Calculated properties

When Cs2KYCl6 (#14) is calculated with r²SCAN+rVV10, the cell volume V (Z = 2) is 673.4 Å³.
When Zr6RuTeSe (#174) is calculated with DFT (PBEsol), the volume of the unit cell is 181.1 Å³ and the number of atoms in the cell is 9.
When NaB2F7 (R-3) is calculated with r2SCAN meta-GGA, the unit cell volume (hexagonal axes) is 457.5 Å³ and the number of formula units Z is 3.
We ran PET-OMAD-S (machine-learned potential) on Li6Cl5I (#65) and found that its conventional cell volume (Z = 2) is 434.9 Å³.
When MgCd2ZnSe4 (R3m) is calculated with r2SCAN meta-GGA, the cell volume V (hexagonal axes) is 639.3 Å³, the number of formula units Z is 3 and the volume per atom is 26.64 Å³.
When Cs3CeF6 (#225) is calculated with r²SCAN+U, the unit cell volume (Z = 4) is 1054 Å³.
We ran vdW-DF3-opt1 on Tl2WBr6 (#225) and found that its volume of the conventional unit cell (Z = 4) is 1041 Å³ and its volume per atom is 28.91 Å³.
We ran r2SCAN meta-GGA on Nb3MoN3 (#71) and found that its unit-cell volume (14 atoms) is 162.5 Å³.
We ran r2SCAN meta-GGA on SrAg2ZnF8 (#2) and found that its volume of the unit cell (12 atoms) is 169.3 Å³ and its volume per atom is 14.11 Å³.
We ran r2SCAN meta-GGA on LiRhIn (#47) and found that its unit cell volume (Z = 1) is 57.39 Å³.
When Sr3NiGe2O8 (#164) is calculated with r²SCAN+U, the unit cell volume (Z = 1) is 188.4 Å³ and the volume per atom is 13.46 Å³.
When Ru8Ge (#139) is calculated with SevenNet-l3i5 (machine-learned potential), the unit-cell volume (Z = 2) is 253.9 Å³.
We ran r2SCAN meta-GGA on SrCdO2 (#166) and found that its conventional cell volume (hexagonal axes) is 240.7 Å³ and its number of atoms in the cell is 12.
We ran r²SCAN+SOC on Hf3RhCu2 (#123) and found that its volume of the conventional unit cell is 101.0 Å³, its number of atoms in the cell is 6 and its volume per atom is 16.84 Å³.
When LiAgO (#216) is calculated with MACE-MPA-0 (machine-learned potential), the volume of the conventional unit cell is 162.2 Å³, the number of atoms in the cell is 12 and the volume per atom is 13.52 Å³.
We ran DFT (PBEsol) on BaSrZn2O2S2 (#156) and found that its cell volume (8 atoms) is 158.0 Å³.
We ran DFT (PBEsol) on wurtzite aluminum antimonide (#186) and found that its cell volume V is 117.3 Å³ and its number of atoms in the cell is 4.
We ran DFT (PBEsol) on CaFe2P2 (I4/mmm) and found that its volume of the unit cell (10 atoms) is 138.2 Å³ and its volume per atom is 13.82 Å³.
When hcp technetium is calculated with RPBE, the unit cell volume is 29.26 Å³, the number of atoms in the cell is 2 and the volume per atom is 14.63 Å³.
We ran r2SCAN meta-GGA on YPd2Al3 (P6/mmm) and found that its unit cell volume (Z = 1) is 104.6 Å³.
We ran PET-MAD-S 1.6 (machine-learned potential) on CsScCl4 (P42/nmc) and found that its conventional cell volume (12 atoms) is 461.2 Å³.
We ran r²SCAN+D4 on W3Te2SeS3 (Cm) and found that its volume of the conventional unit cell (Z = 2) is 378.7 Å³.
When Ni2RhCuN (#123) is calculated with r2SCAN meta-GGA, the cell volume V (5 atoms) is 54.85 Å³.
When CdHgTe2 (#160) is calculated with Stillinger-Weber (force field), the unit cell volume (hexagonal axes) is 406.1 Å³ and the number of formula units Z is 3.
We ran PET-OMAD-S (machine-learned potential) on CsRbSnBrI5 (#44) and found that its unit cell volume is 740.7 Å³ and its number of formula units Z is 2.
We ran PET-OMAD-S+D3(BJ) (machine-learned potential) on ZrSnPtS6 (#156) (remark: doubtful: it relaxed to a cell whose proportions differ from the given one's by over 8%) and found that its cell volume V (Z = 1) is 172.3 Å³.
We ran r2SCAN meta-GGA on PdPtCu (#156) and found that its unit cell volume is 42.12 Å³, its number of formula units Z is 1 and its volume per atom is 14.04 Å³.
When AuAg2Pd2 (#41) is calculated with DFT (PBEsol), the conventional cell volume (Z = 4) is 350.9 Å³.
When ScIrRu2 (#123) is calculated with DFT (PBEsol), the unit-cell volume is 58.53 Å³ and the number of formula units Z is 1.
When Al5P2AsSb2 (#9) is calculated with r2SCAN meta-GGA, the unit cell volume is 968.7 Å³ and the number of formula units Z is 4.
When Te2Se (C2) is calculated with DFT (PBEsol), the volume of the unit cell (6 atoms) is 172.0 Å³.
We ran DFT (PBE) on NaZn4As3 (#166) and found that its volume of the conventional unit cell (hexagonal axes) is 503.3 Å³, its number of formula units Z is 3 and its volume per atom is 20.97 Å³.